| formula | space group | system | theory | remark | result |
|---|---|---|---|---|---|
| tetragonal MgMnCu4In2 | P4/mmm, No. 123 | - | r2SCAN with spin–orbit coupling | - | spin contribution to the magnetization 0.39 T |
| tetragonal Sr2NiO3Cl | P4/nmm, No. 129 | - | r2SCAN+U | - | Sr 4d PDOS at EF (states/eV/Sr atom) 0.016; Ni 3d PDOS at EF (states/eV/Ni atom) 0.27; O 2p PDOS at EF (states/eV/O atom) 0.31; Cl 3p PDOS at EF (states/eV/Cl atom) 0.014 |
| Mg3PdGa | Pm | - | r²SCAN | - | Pd 4d PDOS at EF (states/eV/Pd atom) 0.11; Ga 4s PDOS at EF (states/eV/Ga atom) 0.076; Ga 4p PDOS at EF (states/eV/Ga atom) 0.34 |
| triclinic C34H42N6NiS4 | P-1, No. 2 | at 3 GPa | r2SCAN+D3(BJ) | without LO-TO splitting | highest Γ-point phonon frequency 3248 cm^-1 |
| tetragonal CdZn3Se4 | P-4m2, No. 115 | (001) slab, top layer half a plane of Zn, then Se, Zn, Se and Cd, from the bulk band edges | r2SCAN+rVV10 | - | surface ionization energy 5.72 eV |
| orthorhombic Sr2AuZn | Amm2, No. 38 | - | r²SCAN | - | DOS(EF) (with SOC) 0.57 per eV per atom |
| orthorhombic LaMnRuP2 | F222, No. 22 | - | r²SCAN | - | electronic DOS in a window of about ±0.4 eV centered on the Fermi energy 0.554 states/eV per atom |
| trigonal La2Cu4ZnSn | P-3m1, No. 164 | 119Sn Mössbauer spectrum | r²SCAN | - | Sn isomer shift relative to CaSnO3 or SnO2 1.53 mm/s; Sn quadrupole splitting 0.25 mm/s; electric field gradient Vzz at Sn -2.99 ×10²¹ V/m²; EFG asymmetry parameter η at the Sn site 0.00 |
| cubic ScCuNiSn | F-43m, No. 216 | - | r²SCAN | - | mass density 7.662 g/cm3; average nearest-neighbour interatomic distance 2.720 Å; unit cell dimension a 6.281 Å; avg. NN distance at the Cu site (8 neighbors) 2.720 Å |
| fcc Ca | - | +3% uniaxial strain along [111] | WC | - | electronic DOS in a window of about ±0.2 eV centered on the Fermi energy 1.276 states/eV per atom; mean Fermi speed 3.904 10⁵ m/s; Drude plasma energy ħω_p averaged over directions 4.323 eV; ωp (basal plane) 4.336 eV; unscreened plasma frequency along c 4.296 eV; direction-averaged resistivity scaling figure of merit (ρ0λ) 12.13 10⁻¹⁶ Ω m² |
| orthorhombic ScNbAs | Pnma, No. 62 | - | r²SCAN | - | unscreened Drude plasma energy 2.87 eV; lowest principal unscreened plasma frequency 2.25 eV; position of the lowest plasmon resonance 18.64 eV; solar absorptivity of the opaque material 49 %; fraction of daylight transmitted by a 10-nm-thick film 24 %; bandwidth of hyperbolic dispersion 0.00 eV |
| Pb2CdBr6 | P-31m | - | rev-vdW-DF2 | - | calculated Eg^dir 2.701 eV |
| RhNiCuGa | - | (110) film, about 8 Å thick, with Mn for the outermost Cu | GGA-PBEsol | - | average nearest-neighbour interatomic distance 2.488 Å; geometric thickness (center to center of the outermost atoms) 6.515 Å; distance from a substituted site to the nearest host atom in the film 2.544 Å |
| tetragonal Ti4FeCo3 | P4/mmm, No. 123 | - | SevenNet-0 (machine-learned potential) | - | volume per atom 13.2 Å^3/atom |
| beta-Y2NCl3 | C2/m | - | r2SCAN shifted to the HSE06 gap | - | static refractive index n(0) 1.96; high-frequency dielectric constant 3.84; 589 nm refractive index 2.01; optical birefringence (λ → ∞) 0.056; 589 nm birefringence 0.064; Abbe number (νd) 27 |
| Sr2AcGaO5 | I4/mcm | - | r²SCAN | - | me* in the ab plane 0.39 m_0; me* along c 0.36 m_0 |
| Ce(111) on PtSi(011) (MnP structure) | - | - | r2SCAN+rVV10 | - | separation between the metal and substrate slabs 1.92 Å |
| hexagonal Ba3Cu2Zn4 | P-6m2, No. 187 | - | r²SCAN | - | volume per atom 27.0 Å^3/atom |
| hexagonal CsMgBr3 | P63/mmc, No. 194 | - | r²SCAN | - | frequency of the lowest Γ-point optical mode (negative values denote imaginary frequencies) 33.21 cm^-1 |
| rhombohedral Li2MnBr6 | R-3, No. 148 | - | r2SCAN+U+rVV10 shifted to the HSE06 gap | - | static refractive index n(0) 2.52; high-frequency dielectric constant 6.35; 589 nm refractive index 1.96; optical birefringence (λ → ∞) 0.033; 589 nm birefringence 0.156; direct optical absorption onset E_onset at 1 μm⁻¹ 1.44 eV |
| trigonal BaAg2MgV2O8 | P-3, No. 147 | O vacancy, site 6g at 0.09 0.33 0.68 | r2SCAN with HSE06 band edges | - | ZPL (h⁺ capture at q = +1) 2.38 eV; lattice reorganization energy λ (h⁺ capture, initial q = +1) 0.91 eV; avg. phonon energy (h⁺ capture at q = +1) 59 meV; lower bound to the Huang-Rhys S factor for hole capture at a centre in charge state +1 15.6; ΔEb (classical, nonradiative hole capture, q = +1) 0.59 eV; emission peak energy for radiative hole capture in charge state +1 1.47 eV |
| V3Mn | R-3m | - | r²SCAN | - | real part ε1 of the complex permittivity for 633 nm light 1.2; imaginary dielectric function ε2(633 nm) 33 |
| Nd3Si2S8I | C2/c | - | r²SCAN | - | K/μ 2.21; longitudinal speed of sound 4.46 km/s; speed of sound (transverse waves) 2.37 km/s; average sound speed v_avg 2.65 km/s; TD 273 K; minimum lattice contribution to the thermal conductivity 0.61 W/m-K |
| PrIr4B4 | P42/n | - | r²SCAN | - | reflectance at 450 nm 45 %; reflectance at 550 nm 48 %; reflectance at 633 nm 48 %; reflectance at 650 nm 48 % |